Calculated properties

We ran HSE06 on interstitial Sb in rhombohedral Sb2Te3 (R-3m) and found that its transition level (+3/-1) above Ev is 0.25 eV and its transition level (+3/-1) below Ec is 0.19 eV.